First-principles data

[r2SCAN+rVV10] Na3Pb2USe6 in #12: distance to the convex hull = 0.0 meV/atom, E_coh = 3.84 eV atom⁻¹, ρ = 6.19 g/cc, E_form (SOC) = -1.159 eV atom⁻¹
[PET-MAD-S 1.6 (machine-learned potential)] GeScBiS2Te2 in #44, 1 + 1 superlattice: formation enthalpy = -0.7 eV atom⁻¹
[DFT (r2SCAN)] LiZnInCl6 in P-31c: average Bader charge of Li = 0.93 e, average Bader charge of Zn = 1.24 e, average Bader charge of In = 1.76 e, average Bader charge of Cl = -0.65 e
[DFT (r2SCAN)] PtCuAg2 in #25: average Bader charge of Pt = -0.47 e, average Bader charge of Cu = 0.29 e, average Bader charge of Ag = 0.09 e
[rVV10] RuOCl2 in #71, at 6 GPa: mean atomic volume = 17 Å3/atom
[DFT (r2SCAN)] Ag4Zn2InGa in #65, +0.75% uniaxial strain along [001]: lowest optical-branch frequency at the BZ center (negative for an imaginary mode) = 22.07 cm⁻¹
[DFT (r2SCAN)] Pu2C3-type diyttrium tricarbide: formation enthalpy = -0.4 eV atom⁻¹
[DFT (r2SCAN)] PtAuF6 in #15: Curie temperature = 10 K, mean-field critical temperature = 15 K, paramagnetic Curie–Weiss temperature = 15 K, magnon energy bandwidth = 15 meV, spin-wave stiffness = 28 meV Å², exchange constant A = 0.09 pJ/m
[r2SCAN with HSE06 band edges] ZnO(0001)/Pt3Sn interface (remark: this method failed its lab check): Schottky barrier to the conduction band = 0.53 eV, Schottky barrier to the valence band = 1.96 eV
[r2SCAN + spin-orbit coupling] Ca2Zn2As3 in C2/m (remark: The undoped crystal's own electrons and holes change the coefficient by 10 μV/K or more up to 10¹⁸ per cm³ at 600 K and up to 10¹⁹ at 900 K, and the second set's often at heavier doping and lower temperature too. Those values hang on the gap, and on giving electrons and holes the same relaxation time. r2SCAN usually makes a gap too narrow. HSE06 gives these bands a gap of 0.80 eV): intrinsic conductivity per unit relaxation time (σ/τ) along the best-conducting principal axis at T = 300 K = 0.00040 ×10¹⁸ per Ω m s, intrinsic conductivity per unit relaxation time (σ/τ) along the best-conducting principal axis at T = 600 K = 0.12 ×10¹⁸ per Ω m s, intrinsic conductivity per unit relaxation time (σ/τ) along the best-conducting principal axis at T = 900 K = 1.0 ×10¹⁸ per Ω m s, undoped electrical conductivity normalised by relaxation time τ (second principal axis, 300 K) = 0.00022 ×10¹⁸ per Ω m s, undoped electrical conductivity normalised by relaxation time τ (second principal axis, 600 K) = 0.062 ×10¹⁸ per Ω m s, undoped electrical conductivity normalised by relaxation time τ (second principal axis, 900 K) = 0.46 ×10¹⁸ per Ω m s
[HISS+SOC] Ba2Ag2SeTeCl2 in #99: mean atomic volume = 28 Å3/atom
[DFT (r2SCAN)] Ba2CuIrO6 in #87: mean onsite force constant of the barium atoms = 107 N/m, mean onsite force constant of the copper atoms = 140 N/m, mean onsite force constant of the iridium atoms = 638 N/m, mean onsite force constant of the oxygen atoms = 158 N/m
[r2SCAN+rVV10] Cs2PS4 in #11: intraband plasma frequency = 2.47 eV, Fermi velocity v_F (rms) = 10.2 ×10⁵ m/s, product of resistivity and mean free path = 81.6 ×10⁻¹⁶ Ω m², ω_p,min = 0.03 eV, ω_p,max = 4.28 eV, ρλ along the most favorable axis = 27.2 ×10⁻¹⁶ Ω m²
[DFT (r2SCAN)] DySCl in P21/c: phonon free energy F_ph(50 K) = 32 meV/atom, phonon free energy F_ph(100 K) = 27 meV/atom, phonon free energy F_ph(200 K) = 8 meV/atom, phonon free energy F_ph(298 K) = -22 meV/atom, phonon free energy F_ph(600 K) = -157 meV/atom, phonon free energy F_ph(1000 K) = -395 meV/atom
[PET-OMat-S (machine-learned potential)] A15 Cr3Ru in Pm-3n: arithmetic mean of the Voigt and Reuss shear moduli = 93.61 GPa, polycrystalline Young's modulus (Hill) = 247.6 GPa, stiffness matrix element C11 = 387.2 GPa, stiffness matrix element C12 = 155.0 GPa, stiffness matrix element C44 = 81.01 GPa, Poisson's ratio from the Hill-averaged bulk and shear moduli = 0.323
[DFT (r2SCAN)] NiIrGa2 in #123: CIELAB lightness L* = 73, a* = 1, b* coordinate in CIELAB colour space = 6, CIELAB chroma = 6
[r2SCAN+rVV10] BaSi6N8 in #44: elastic shear modulus = 115 GPa, elastic modulus = 283 GPa
[hybrid DFT (HSE06)] PtPdF5 in C2/c, Ir substituting for Pt, 1 in 4 (remark: doubtful): cell spin magnetic moment = 1 Bohr magnetons
[DFT (r2SCAN)] double perovskite lanthanum magnesium titanate: maximum polar-mode LO frequency ω_LO = 682 cm⁻¹
[r2SCAN+rVV10] LaAuBi in C2/m: Fermi-level DOS projected onto La 5d orbitals (per eV per La atom) = 0.67, Fermi-level DOS projected onto La 4f orbitals (per eV per La atom) = 0.049, Fermi-level DOS projected onto Au 5d orbitals (per eV per Au atom) = 0.053, Fermi-level DOS projected onto Bi 6s orbitals (per eV per Bi atom) = 0.010, Fermi-level DOS projected onto Bi 6p orbitals (per eV per Bi atom) = 0.11
[DFT (r2SCAN)] Nb4Mn5Al in #123: average interband ε₂ between 800 and 2500 nm = 43
[EV93] BaAl2S4 in P4/nbm, neutral Al interstitial, 28-atom cell: calculated largest spacing between adjacent energy levels near the Fermi level = 1.797 eV, calculated electronic gap between occupied and empty levels = 0.888 eV [observed: undoped BaAl2S4 (cubic, Pa-3): band gap 4.1 eV]
[r2SCAN+rVV10] Zn2Nb2Te5 in P63/mmc: formation enthalpy = -0.3 eV atom⁻¹
[hybrid DFT (HSE06)] YScO2Se in #11: calculated direct band gap = 3.81 eV, calculated band gap in the presence of spin-orbit coupling = 3.22 eV